DFT results

With PBE, we obtain for Y2Re4SiGeC2 (Amm2, no. 38) an avg. distance from Ge to its 6 NNs of 2.541 Å.